Computed values

perturbation theory (r²SCAN) gives Ca4As2S [I-42d] an electronic permittivity, as AMSET was given it of 7.2.
perturbation theory (r²SCAN) predicts that HgSe2 [P3121] (temperature: 600, bands: hse06, carriers: electrons, doping: 19) has an electronic permittivity, as AMSET was given it of 11.2.
perturbation theory (r²SCAN) predicts that Cu2InGaTe4 [I-4] (temperature: 600, bands: hse06, carriers: holes, doping: 19) has an electronic permittivity, as AMSET was given it of 11.8.
perturbation theory (r²SCAN) gives magnesium indium telluride [I-4] an electronic permittivity, as AMSET was given it of 7.5.
perturbation theory (r²SCAN) predicts that LiCuIn2Te4 [I-4] has an electronic permittivity, as AMSET was given it of 8.7.
perturbation theory (r²SCAN) predicts that ZnAlAsS [R3m] has an electronic permittivity, as AMSET was given it of 6.8.
perturbation theory (r²SCAN) predicts that hexagonal antiperovskite Ba3BiN (temperature: 600, bands: hse06, carriers: holes, doping: 19) has an electronic permittivity, as AMSET was given it of 9.6.
perturbation theory (r²SCAN) gives Cd2TeSe [P-4m2] an electronic permittivity, as AMSET was given it of 7.1.
perturbation theory (r²SCAN) gives Cs2NiTe2 [Pbam] (temperature: 600, bands: hse06, carriers: electrons, doping: 21) an electronic permittivity, as AMSET was given it of 6.8.
perturbation theory (r²SCAN+U) predicts that Ba4Cu2O7 [C2/m] (temperature: 900, bands: hse06, carriers: electrons, doping: 19) has an electronic permittivity, as AMSET was given it of 5.2.
perturbation theory (r²SCAN) gives orthorhombic copper zinc silicon selenide an electronic permittivity, as AMSET was given it of 8.0.